With r²SCAN+U, we obtain for O12Pu6U (space group #148) a magnetisation of 1.20 T and a spin polarisation at Fermi level of 100 %.
Calculations on Y4Ag3Sn (space group I4/mmm) with DFT (r2SCAN) yield a nearest neighbours (Y–Ag) of 3.09 Å and a nearest neighbours (Y–Sn) of 3.21 Å.
With r²SCAN+U+rVV10, we obtain for I6RbTl2V (space group #146) an energy above hull of 80 meV/atom, a density of 5.08 g/cm³ and a formation energy with spin-orbit coupling of -0.752 eV/atom.
Calculations on CdMgPb2Rb4 (space group #12) with r²SCAN shifted to the HSE06 gap yield a refractive index at 589 nm (nearly perpendicular to the bc plane) of 2.82, a refractive index at 589 nm (at 8° from c) of 3.17 and a refractive index at 589 nm (along b) of 1.83.
With hybrid DFT (HSE06), we obtain for CaGeO3 (space group #15) a theoretical least direct gap of 5.19 eV and a theoretical band gap with spin-orbit coupling of 5.14 eV.
With DFT (r2SCAN), we obtain for Mn2S8Zr3 (space group #12) an elastic constant (C46) of 1.4 GPa.
Calculations on Ta2VRu (space group P4/mmm) with DFT (r2SCAN) yield an absorption of a small sphere in water (400 to 700 nm) of 10 μm²/μm³ and an absorption of a small sphere in water (700 to 1350 nm) of 4.0 μm²/μm³.
Calculations on AlCr3Se8V (space group #160) with DFT (r2SCAN) yield a magnetic moment of 0.8 μB per atom.
Calculations on FeHf2Ni (space group #123) with DFT (r2SCAN) yield a mean interband ε2 from 800 to 2500 nm of 23.
With r²SCAN+U, we obtain for CuFeO6Te (space group #102) an electron effective mass of 0.69 electron masses.
Calculations on Rh2SbSnSr (space group #129) with DFT (r2SCAN) yield a permittivity at 633 nm (ε1) of -5.3 and a permittivity at 633 nm (ε2) of 11.
Calculations on BLa (space group #63) with r²SCAN+rVV10 yield an electrons per atom (filled shells, La 5d) of 2.1, a band centre from the Fermi level (filled shells, La 5d) of -1.66 eV, an electrons per atom (filled shells, La 4f) of 0.1, a band centre from the Fermi level (filled shells, La 4f) of -1.65 eV, an electrons per atom (filled shells, B 2p) of 2.3 and a band centre from the Fermi level (filled shells, B 2p) of -3.32 eV.
Calculations on BiRh4Sn3Sr2 (space group #115) with DFT (r2SCAN) yield a states at Fermi level with spin-orbit coupling of 0.54 per eV per atom.
Calculations on CuTeSe (space group Pnma) with r²SCAN+rVV10 yield a nearest neighbours (Cu–Se) of 2.48 Å and a nearest neighbours (Te–Se) of 2.61 Å.
Calculations on In0.5Ga0.5P/GaAs on GaAs(110) with HSE06+SOC yield an electron barrier from the first layer into the second of -0.180 eV, a hole barrier from the first layer into the second of -0.461 eV, a theoretical first layer's gap of 1.945 eV and a theoretical second layer's gap of 1.304 eV. In the lab, the interface of GaAs with In0.5Ga0.5P shows a conduction band offset of 0.12 eV (In0.5Ga0.5P's edge is the higher). In the lab, the interface of In0.5Ga0.5P with GaAs shows a valence band offset of 0.24 eV (in size, capacitance profiling).
With DFT (r2SCAN), we obtain for α-Ga2O3 (at 600 K) a lattice thermal conductivity of 7.1 W/(m K), an isotopically pure lattice thermal conductivity of 7.1 W/(m K), a lattice thermal conductivity in 100 nm grains of 5.3 W/(m K), a lattice thermal diffusivity of 1.8 mm²/s, an isochoric heat capacity of 3.95 MJ/(m³ K) and a heat capacity weighted anharmonic linewidth percent of frequency of 4.4.